DFT results

Compound  Space group  Theory  Remark  Net magnetic moment [μB per formula unit]
monoclinic MnRhP4  P2/m  PBE+rVV10L  -  0.13
tetragonal NpBr4  I4_1/amd  HSE06  another spin order may be lower  3.0
GdYSiO5  P21/c  HSE06  the magnetic order is undecided  0.00
tetragonal TmMn2Si2C  P4/mmm  r2SCAN  4f moments left out  0.00
Ba2VNbO6  P4/mmm  PBE  another spin order may be lower  1.64
orthorhombic Nd3N2SeBr  Pnma  r²SCAN+D4  4f moments left out  0.00
tetragonal Mn2ZnAl  P4/mmm  PBEsol  other calculations of this phase find no net moment  5.06
hexagonal La3AlSb5  P6_3/mcm  r²SCAN+rVV10  -  0.00